DFT results

## Y6Pt2C in C2/m
HSE06 results
unit cell volume (18 atoms): 444.6 Å³

## As1 Ca1 Li1 in P-6m2, #187
SCAN results
unit cell volume: 64.32 Å³
number of atoms in the cell: 3
volume per atom: 21.44 Å³

## B4 Hf1 Ta1 in Immm, #71
PBEsol results
unit cell volume: 112.1 Å³
number of formula units Z: 2

## As3 In5 N1 Sb1 in R3m, #160
r²SCAN results
unit cell volume (hexagonal axes): 809.2 Å³
number of formula units Z: 3

## BiAs in Fm-3m
r2SCAN+rVV10 results
unit cell volume (8 atoms): 212.0 Å³
volume per atom: 26.50 Å³

## ZnAlAsTe in R3m
r²SCAN results
unit cell volume (hexagonal axes, Z = 3): 306.2 Å³

## Co1 Pd1 V6 in Pm-3, #200
HSE06 results
unit cell volume: 102.3 Å³
number of formula units Z: 1

## Sr4IrIn in C2/c
r²SCAN results
unit cell volume (Z = 4): 844.3 Å³

## Ge1 O6 Pb2 Ti1 in P4mm, #99
r²SCAN results
unit cell volume: 130.8 Å³
number of atoms in the cell: 10

## Cu2InGaTe4 in I-4
PBEsol results
unit cell volume (16 atoms): 451.3 Å³
volume per atom: 28.21 Å³

## Ba4 Hg1 I2 Pt1 in P2/m, #10
r2SCAN+rVV10 results
unit cell volume: 327.3 Å³
number of atoms in the cell: 8

## cubic K2LiAlH6
SevenNet-l3i5 (machine-learned potential) results
unit cell volume (Z = 4): 481.7 Å³

## Co1 Ga3 Sm8 in P6_3mc, #186
PBE results
unit cell volume: 643.7 Å³
number of formula units Z: 2
volume per atom: 26.82 Å³

## Ga9 O16 Zn3 in P-4m2, #115
r²SCAN results
unit cell volume (Z = 1): 292.9 Å³

## B5 Ce1 Ta4 in Cmmm, #65
PBE results
unit cell volume: 514.4 Å³
number of formula units Z: 4
volume per atom: 12.86 Å³

## β-HgS in F-43m
HSE06 results
unit cell volume: 208.3 Å³
number of formula units Z: 4

## Cu2 Ga3 Sm3 in Cmcm, #63
r²SCAN results
unit cell volume (32 atoms): 672.3 Å³

## Ag1 Hg1 Se1 Te1 Tl1 in Pnma, #62
r²SCAN results
unit cell volume: 589.8 Å³
number of formula units Z: 4

## Ca5 Se6 Sr1 in C2/m, #12
r²SCAN results
unit cell volume: 646.1 Å³
number of atoms in the cell: 24
volume per atom: 26.92 Å³

## Ge5 Pb2 Sn1 in Pmm2, #25
r²SCAN results
unit cell volume: 229.3 Å³
number of formula units Z: 1

## Co2 Nb1 Ni1 Si5 in P3m1, #156
r²SCAN results
unit cell volume (Z = 1): 120.9 Å³
volume per atom: 13.43 Å³

## HfNbCSe in P-6m2
mBEEF results
unit cell volume: 119.7 Å³
number of atoms in the cell: 8

## Co2 Sb1 Te1 in P-6m2, #187
r²SCAN results
unit cell volume: 73.08 Å³
number of formula units Z: 1

## Mg3 Se4 Te2 Zn3 in P3m1, #156
PET-OMat-S (machine-learned potential) results
unit cell volume: 328.5 Å³
number of atoms in the cell: 12
volume per atom: 27.38 Å³

## Mg1 Si1 Zn1 in F-43m, #216
HSE06 results
unit cell volume: 215.4 Å³
number of atoms in the cell: 12

## K2 Pd1 S3 in C2/m, #12
SevenNet-l3i5 (machine-learned potential) results
unit cell volume (Z = 4): 577.2 Å³

## F48 Ga7 Mn1 Ta8 in P1, #1
PBE0 results
unit cell volume: 1280 Å³
number of formula units Z: 1

## WC-type ZrSe in P-6m2
HSE06 results
unit cell volume: 39.47 Å³
number of formula units Z: 1

## KCaF3 in Pnma
r2SCAN+rVV10 results
unit cell volume: 325.8 Å³
number of formula units Z: 4

## Na5GeP3 in P21/c
HSE06 results
unit cell volume (Z = 4): 774.0 Å³

## 4H-NbSe2 in P-6m2
GFN1-xTB (tight binding) results
remark: doubtful: it relaxed to a cell whose proportions differ from the given one's by over 8%
unit cell volume (Z = 4): 210.7 Å³

## B7 N8 Sc1 in Cm, #8
PBE+D3(BJ) results
unit cell volume (32 atoms): 301.1 Å³